[r2SCAN] AgNbHf (#129): interband ε_2 averaged over 800–2500 nm = 26